crystal; theory; grain boundary segregation free energy [eV]; segregation energy at the most favorable site [eV]; volume misfit of the solute atom [Å³]
Ni alloyed with Ta (T = 600 K); r2SCAN; -0.529; -0.629; 6.73